Simulation summary

* K$_2$MgCdSb$_2$ (P$\bar{4}$m2): r²SCAN+rVV10 minimum Cd–Sb interatomic distance 2.94 Å, minimum Mg–Sb interatomic distance 2.94 Å, minimum K–Sb interatomic distance 3.57 Å
* Ho$_2$NBr$_3$ (C2/m): r²SCAN+rVV10 minimum Ho–N interatomic distance 2.21 Å, minimum Ho–Br interatomic distance 2.85 Å
* Pb$_2$FePaO$_8$ (Cmmm): DFT (r2SCAN) minimum Fe–O interatomic distance 2.04 Å, minimum Pb–O interatomic distance 2.16 Å, minimum Pa–O interatomic distance 2.17 Å
* Cs$_2$LiCu$_2$Br$_6$ (C2/m): r²SCAN+rVV10 minimum Cu–Br interatomic distance 2.32 Å, minimum Li–Br interatomic distance 2.69 Å, minimum Cs–Br interatomic distance 3.69 Å
* Ca$_2$Mg$_3$Au$_2$ (C2/m): DFT (r2SCAN) minimum Mg–Au interatomic distance 2.77 Å, minimum Ca–Au interatomic distance 3.13 Å
* KTl$_3$Np$_2$Te$_6$ (C2/m): r²SCAN+rVV10 minimum Np–Te interatomic distance 3.09 Å, minimum Tl–Te interatomic distance 3.14 Å, minimum K–Te interatomic distance 3.46 Å
* Sc$_5$ZrAu$_4$ (P4/mmm): DFT (r2SCAN) minimum Sc–Au interatomic distance 2.91 Å, minimum Sc–Zr interatomic distance 3.21 Å
* Na$_2$CeCuCl$_8$ (P$\bar{1}$): r²SCAN+rVV10 minimum Cu–Cl interatomic distance 2.25 Å, minimum Ce–Cl interatomic distance 2.59 Å, minimum Na–Cl interatomic distance 2.72 Å
* Y$_3$Ni$_2$Sn$_4$ (C2/m): DFT (r2SCAN) minimum Ni–Sn interatomic distance 2.56 Å, minimum Y–Ni interatomic distance 2.85 Å, minimum Y–Sn interatomic distance 3.13 Å
* Re$_2$SCl$_8$ (C2/m): r²SCAN+rVV10 minimum Re–S interatomic distance 2.09 Å, minimum Re–Cl interatomic distance 2.25 Å
* delafossite AgNiO$_2$ (R$\bar{3}$m): DFT (r2SCAN) minimum Ni–O interatomic distance 1.95 Å, minimum Ag–O interatomic distance 2.08 Å
* Bi$_2$CdNpO$_8$ (Cmmm): DFT (r2SCAN) minimum Np–O interatomic distance 2.03 Å, minimum Bi–O interatomic distance 2.18 Å, minimum Cd–O interatomic distance 2.21 Å
* TbSb$_2$O$_4$Cl (P4/mmm): DFT (r2SCAN) minimum Sb–O interatomic distance 2.16 Å, minimum Tb–O interatomic distance 2.36 Å, minimum Sb–Cl interatomic distance 3.31 Å
* Ag6AuSn2 (C2/c): DFT (r2SCAN) d$_{NN}$(Ag–Ag) 2.74 Å, minimum Ag–Sn interatomic distance 2.84 Å, minimum Au–Sn interatomic distance 2.89 Å
* Pb$_3$Bi$_2$Se$_6$ (R$\bar{3}$m): r²SCAN+rVV10 minimum Bi–Se interatomic distance 2.87 Å, minimum Pb–Se interatomic distance 3.04 Å
* K$_2$Cr$_2$TiTe$_6$ (C2/m): r²SCAN+rVV10 minimum Cr–Te interatomic distance 2.75 Å, minimum Ti–Te interatomic distance 2.78 Å, minimum K–Te interatomic distance 3.46 Å